Computed values

the Ba3As2O8 (01-12) (R-3m)/ZnSe (110) (F-43m) interface was studied in r2SCAN+rVV10, where its ideal work of separation (W_sep) equals 0.84 J/m2, its minimum distance across the interface d_min equals 2.03 Å and its dipole potential step across the interface equals -2.13 eV.
boron nitride in Fmm2, #42 (+2% isotropic strain within the (010) plane) was studied in rev-vdW-DF2, where its lowest zone-centre optic mode frequency (negative when imaginary) equals 750.6 1/cm.
Y3Mg5 in Cmmm was studied in r2SCAN meta-GGA, where its bulk modulus K equals 42 GPa.
Within r2SCAN+U, Ca2MnFeO5 in Pnma, #62 (at a temperature of 300 K) is found to have a wavenumber below which vibrational modes carry 50% of the heat current of 69 1/cm and a wavenumber below which vibrational modes carry 90% of the heat current of 242 1/cm.
CaEu2I6 in P-31m, #162 was studied in r2SCAN+rVV10, where its electron effective mass in the ab plane equals 0.55 m0 and its electron effective mass along [001] equals 1.2 m0.
K2Ag2Au in Immm, #71 was studied in r2SCAN meta-GGA, where its ε_2^inter(3 eV) equals 2.9 and its ε_2^inter(5 eV) equals 2.8.
Cs3YI6 in P21/c, #14 was studied in an estimate of Ce³⁺'s light (r2SCAN+U ΔSCF and a learned potential's force constants), where its Ce(III) luminescence Stokes shift (est.) equals 0.10 eV and its predicted full width at half maximum of each of the two Ce³⁺ emission sub-bands at 300 K equals 119 meV.
Within r2SCAN+U shifted to the HSE06 gap, Ba3Ce2O5Cl2 in I4/mmm, #139 is found to have a calculated absorption onset relative to the band gap of 0.99 eV, a threshold energy for direct absorption of 10 per micrometer of 6.07 eV, a coefficient of direct absorption for 589 nm light of 0.12 per μm and an ideal solar cell efficiency for a 0.5 μm thick absorber with direct absorption only of 8.6 %.
Ba2RuIrO6 in R-3m, #166 was studied in r2SCAN meta-GGA, where its E_above_hull equals 7 meV atom⁻¹, its cohesive energy equals 5.39 eV atom⁻¹, its mass per unit volume equals 8.01 g cm⁻³ and its formation energy with SOC equals -1.947 eV atom⁻¹.
Pd3Ag2Sb2 in R-3m was studied in r2SCAN meta-GGA, where its ΔE_f equals -0.3 eV atom⁻¹.
Within r2SCAN+rVV10, SnNbO3 in R3m is found to have a cell volume per atom of 14 Å³ per atom.
Within r2SCAN+rVV10, BiCuF6 in C2/m, #12 is found to have an unsigned on-site spin magnetic moment (Cu, w/ SOC) of 1.19 Bohr magnetons.